First-principles data

compound & symmetry & functional & result \\
\hline
alpha-AlF$_3$ & - & r²SCAN+rVV10 & conventional cell volume (hexagonal axes) 248.9 Å³; number of atoms in the cell 24 \\
LiSc$_2$Ti$_2$N$_5$ & C2 & HSE06 & conventional cell volume 202.6 Å³; number of atoms in the cell 20; volume per atom 10.13 Å³ \\
TlPb$_2$ & P6/mmm & PBE & conventional cell volume 96.09 Å³; number of formula units Z 1 \\
KTcAs & P4/nmm & r2SCAN & conventional cell volume 174.5 Å³; number of atoms in the cell 6; volume per atom 29.09 Å³ \\